1. Cr2MgO6Sn in R3, rhombohedral: r²SCAN+rVV10 unit cell volume (hexagonal axes, Z = 3) 310.1 Å³